At the PBEsol + SOC level, Sc₃Ir₂PdSn₃ (P6̄2m) shows a ħω_max of 36 meV.
At the r2SCAN level, Co₂Pd₃Pt (C2/m) shows an E_f of -0.03 eV/atom.
At the DD-RSH-CAM level, Mg on In's site in zinc-blende InP (F-43m) shows a (-1/0) thermodynamic transition level above the valence band edge of 0.04 eV and a (-1/0) thermodynamic transition level below the conduction band edge of 1.41 eV. In experiments on InP (F-43m), the defect level above the valence band is 41 meV (for Mg, acceptor) and the defect level above the valence band is 41 meV (for Mg, shallow acceptor).
At the r2SCAN level, MnCo5 (Cmmm) shows a C44 of 129 GPa, a C55 of 108 GPa and a C66 of 127 GPa.
According to r²SCAN+rVV10, FrGeAt3 (R3m) has a CBM effective mass of 0.23 m_e.
At the r2SCAN level, Ce₂EuS₂F₄ (I4/mmm) shows a V/N of 17.7 Å3/atom.
According to r²SCAN+rVV10, Cs₃Ga₂S₄ (C2/c) has an E_f of -1.12 eV/atom.
At the r²SCAN + SOC level, valence-band holes in SrBiF₇ (P2₁/m) (remark: The holes are so heavy that they may hop rather than move in bands, which the calculation assumes) shows a Seebeck coefficient at 600 K and a carrier concentration of 1e+18 cm⁻³ of 813 uV/K, a Seebeck coefficient at 600 K and a carrier concentration of 1e+19 cm⁻³ of 615 uV/K, a Seebeck coefficient at 600 K and a carrier concentration of 1e+20 cm⁻³ of 417 uV/K and a Seebeck coefficient at 600 K and a carrier concentration of 1e+21 cm⁻³ of 227 uV/K.
According to r2SCAN, Sr₃Zn₈Ga₃ (C2/m) has a zinc 3d occupation number per atom of 10, a DOS-weighted average of E − EF over occupied Zn 3d states of -7.50 eV, a gallium 4s occupation number per atom of 1.6, a DOS-weighted average of E − EF over occupied Ga 4s states of -6.20 eV, a gallium 4p occupation number per atom of 3.4 and a DOS-weighted average of E − EF over occupied Ga 4p states of -2.23 eV.
At the r2SCAN level, Ga₂GeO₅ (C2/c) shows an E_f of -1.90 eV/atom.
At the r2SCAN level, LiBi₃O₄Br₂ (Amm2) shows a C11 of 150 GPa, a C12 of 23.7 GPa, a C13 of 20.6 GPa, a C22 of 151 GPa, a C23 of 21.7 GPa and a C33 of 50.9 GPa.
According to r2SCAN, LaInTeO₆ (P312) has a CBM effective mass of 0.54 m_e.
At the r2SCAN level, SrPdCuAl (R3m) shows an average Bader volume of Sr of 21.2 Å^3, an average Bader volume of Pd of 30.4 Å^3, an average Bader volume of Cu of 22.3 Å^3 and an average Bader volume of Al of 13.6 Å^3.
According to HSEsol, a sheet of GeBiSbTe4 (+2.4% biaxial strain in its plane) has a computed lowest direct band-gap energy E_dir of 0.584 eV.
According to r²SCAN+rVV10, WSeS (P3̄m1) (at 300 K) has a κL of 73 W/m·K, a κ_lat without phonon-isotope scattering of 91 W/m·K, a lattice thermal conductivity of a polycrystal with 100 nm grains of 22 W/m·K, a lattice thermal diffusivity of 39 mm²/s, a volumetric specific heat at constant volume of 1.90 MJ/(m³ K) and a mode-heat-capacity-weighted average anharmonic linewidth as a percentage of frequency of 0.17.
At the N12 level, MgY3O (Pm-3m) shows a lowest optical-branch frequency at the BZ center (negative for an imaginary mode) of 138.8 1/cm.